Within r²SCAN, KYIrO4 (space group I4mm) (remark: another spin order may be lower) is found to have a net moment of 0.92 μB per formula unit. Mg7Ag (space group Im-3m) was studied in PBE, where its net moment equals 0.00 μB per formula unit. Within r²SCAN, Ba3LaRu2Ta2O12 (space group Pn-3m) is found to have a net moment of 1.0 μB per formula unit. FePtCu (space group P21/m) was studied in r²SCAN, where its net moment equals 3.41 μB per formula unit. Within r²SCAN, Li5Mn6N6 (space group Pmm2) is found to have a net moment of 0.00 μB per formula unit. TiFeNi6 (space group P4/mmm) was studied in r²SCAN, where its net moment equals 5.3 μB per formula unit. Within PBE+U, Sr2ScNiO5 (space group Ima2) is found to have a net moment of 0.00 μB per formula unit. MgHf3S6 (space group C2/m) was studied in r2SCAN+rVV10, where its net moment equals 0.00 μB per formula unit. Fe2RuPt8 (space group C2/m) was studied in r²SCAN, where its net moment equals 11.47 μB per formula unit. Within r2SCAN+rVV10, Gd2O3 (space group P6/mmm) (remark: another spin order may be lower) is found to have a net moment of 14.0 μB per formula unit. Pb2ZrSn4F16 (space group C2/c) was studied in r2SCAN+rVV10, where its net moment equals 0.00 μB per formula unit. CePdAl (space group P-62m) was studied in r²SCAN, where its net moment equals 1.06 μB per formula unit. Within r²SCAN, MoFe3Ni12 (space group P4/mmm) is found to have a net moment of 16.53 μB per formula unit. VSe2O6 (space group P21/c) was studied in r²SCAN, where its net moment equals 1.00 μB per formula unit. Within r2SCAN+rVV10, rutile NiF2 (space group P42/mnm) (remark: in its own antiferromagnetic order) is found to have a net moment of 0.00 μB per formula unit. Within r²SCAN, BiTeBr (space group P3m1) is found to have a net moment of 0.00 μB per formula unit.